Computed values

Q: What does r2SCAN+rVV10 give for monoclinic Gd(OH)2I (P21/m)?
A: The magnitude of the Gd spin magnetic moment with spin-orbit coupling is 6.86 μB.

Task: estimate the r2SCAN result for rock-salt stannous sulfide.
Answer: Sn 5s partial density of states at the Fermi level per eV per Sn atom 0.004, Sn 5p partial density of states at the Fermi level per eV per Sn atom 0.012 and S 3p partial density of states at the Fermi level per eV per S atom 0.005

Q: What does r2SCAN give for K3Nb8O21 (P63/mcm)?
A: The imaginary part of the interband dielectric function at 0.5 eV is 1.5, the imaginary part of the interband dielectric function at 0.75 eV is 0.56, the imaginary part of the interband dielectric function at 1 eV is 1.2, the imaginary part of the interband dielectric function at 1.25 eV is 0.58, the imaginary part of the interband dielectric function at 1.5 eV is 0.45 and the imaginary part of the interband dielectric function at 2 eV is 0.39.

Task: estimate the r2SCAN result for Cr2MoO6 (P42/mnm).
Answer: net magnetization 0.0 μ_B/atom

Task: estimate the HSE06 result for RbTaAs2 (I-42d) (on the lattice of KTaAs2).
Answer: calculated band gap Eg 0.8 eV

Q: What does r2SCAN with HSE06 band edges give for Pm on Sr's site in Sr2InTaO6 (C2/m)?
A: The number of unpaired non-4f electrons (q = +1) is 0.00, the number of unpaired non-4f electrons (q = 0) is 1 and the number of unpaired non-4f electrons (q = -1) is 0.00.

Task: estimate the r2SCAN+rVV10 result for trigonal SbTe2 (P-3m1).
Answer: wavelength at the reflectance minimum 740 nm and reflectance R(λ_dip) 25 %

Task: estimate the r2SCAN+rVV10 with HSE06 band edges result for the Li interstitial (Li(i)) in rock-salt rubidium hydride (Fm-3m) (chemical potential limit: equilibrium with host decomposition phases).
Answer: defect formation energy at mid-gap 0.13 eV

Q: What does PBEsol+D3(BJ) give for cubic dimagnesium silicide (-1% isotropic strain within the (111) plane)?
A: The softest optical mode frequency at q = 0 (negative if unstable) is 293.0 1/cm.

Q: What does r2SCAN give for trigonal Ti4CAs2N (P-3m1)?
A: The distance between the nearest titanium and nitrogen atoms is 2.14 Å, the distance between the nearest titanium and carbon atoms is 2.17 Å and the distance between the nearest titanium and arsenic atoms is 2.59 Å.

Q: What does r2SCAN give for tetragonal Y2Ni4ZnGe3 (P-4m2)?
A: The DOS at the Fermi level is 0.56 per eV per atom.

Q: What does r2SCAN+rVV10 give for orthorhombic germanium diarsenide (GeAs2) (Pbam)?
A: The in-plane conduction-band effective mass is 0.17 m₀, the conduction-band density-of-states effective mass is 0.34 m₀, the NC (300 K) is 5e+18 per cm³, the gap to the next-higher conduction band is 0.00 eV, the effective hole mass is 0.54 m₀ and the effective mass of holes within the layers is 0.44 m₀.

Task: estimate the r2SCAN+rVV10 result for triclinic C10H10ClCrNO3 (P-1).
Answer: electron band mass 49.00 m₀

Task: estimate the r2SCAN+U+rVV10 result for tetragonal NiCrF7 (I4/m) (remark: the magnetic order is undecided).
Answer: max. atomic moment 1.44 μB, saturation magnetisation μ_0M_s 0.34 T, abs(P(EF)) 100 % and lowest energy among non-FM spin configurations, referenced to FM 0.6 meV per magnetic atom

Task: estimate the r2SCAN result for rhombohedral SrCa2Pd2Pt7 (R-3m).
Answer: ratio of absorption cross-section to particle volume for a small sphere suspended in water at wavelengths of 400 to 700 nm 18 μm²/μm³ and ratio of absorption cross-section to particle volume for a small sphere suspended in water at wavelengths of 700 to 1350 nm 4.1 μm²/μm³

Q: What does r2SCAN+rVV10 give for monoclinic La4GeTeSe2 (P2/m)?
A: The formation energy is -1.9 eV/atom.